Calculated properties

r2SCAN meta-GGA run on La₅Ru₃Al₂ (I2₁3, No. 199) finished: specific heat (300 K) = 0.237 kJ/(kg K), electronic part of the specific heat = 4 J/(mol K)
r2SCAN meta-GGA run on Sc₆Ru₇Al₁₆ (Fm-3m, No. 225) finished: specific heat (300 K) = 0.472 kJ/(kg K), electronic part of the specific heat = 12 J/(mol K)